Simulation summary

crystal & symmetry & functional & remark & total magnetic moment per formula unit [μB] \\
\hline
WNiSrBaO$_6$ & F$\bar{4}$3m & DFT-HSE06 & other calculations of this phase find no net moment & 2.0 \\
CoFe$_5$Mn$_2$ & I4mm & DFT-r2SCAN & another spin order may be lower & 22.12 \\